r2SCAN run on Ta4BeB in P4/nbm finished: net magnetisation = 0.00 μB per formula unit
r2SCAN run on Y8CoIn3 in P6_3mc finished: net magnetisation = 0.00 μB per formula unit
r2SCAN run on Ru4C in Cmmm finished: net magnetisation = 0.00 μB per formula unit
HSE06 run on CaCO3 in R32 finished: net magnetisation = 0.00 μB per formula unit
r2SCAN run on Mg3Ag4Ga in R-3m finished: net magnetisation = 0.00 μB per formula unit
r2SCAN+rVV10 run on Mg13Sb9 in R-3m finished: net magnetisation = 0.00 μB per formula unit
r2SCAN run on Mn2Rh9Zn in P4/mmm finished: net magnetisation = 0.00 μB per formula unit
r2SCAN+rVV10 run on hexagonal K3Bi in P6_3/mmc finished: net magnetisation = 0.00 μB per formula unit